First-principles data

baddeleyite-type hafnium oxide, In(Hf)–F(i) complex | HSE (remark: In_Hf–F_i(0) can rearrange into a lower defect; the host may rearrange around In_Hf–F_i(0); In_Hf–F_i can rearrange into a lower defect) | metastable (0/−1) level relative to the valence band maximum: 1.93 eV | metastable (0/−1) level's depth below the conduction band minimum: 3.76 eV